{"compound": "Hg2Mg3S4Se2Zn", "space_group": "#6", "method": "DFT-HSE06", "volume of the unit cell [Å³]": 292.6, "number of atoms in the cell": 12}
{"compound": "WMo3Si8", "space_group": "C2/m", "method": "SevenNet-l3i5 (machine-learned potential)", "conventional cell volume [Å³]": 327.1, "number of formula units Z": 2, "volume per atom [Å³]": 13.63}